- C3N (Cmmm): r2SCAN+rVV10 density 1.68 g/cm³
- CsInS2 (R-3m): GGA-PBEsol density 4.924 g/cm³, mean distance to the nearest neighbour 2.849 Å, lattice constant a 3.933 Å, lattice constant c 23.55 Å, mean distance from the Cs site to its 6 nearest neighbours 3.397 Å
- Al8Pt3AgRu4 (I4/mmm): r²SCAN density 9.898 g/cm³, mean distance to the nearest neighbour 2.594 Å, lattice constant a 8.401 Å, lattice constant c 6.243 Å, mean distance from the Ag site to its 8 nearest neighbours 2.653 Å
- NiCaNaH6 (F-43m): r²SCAN density 2.54 g/cm³, energy above competing phases 19 meV/atom, cohesive energy 2.80 eV/atom, states at Fermi level 0.16 per eV per atom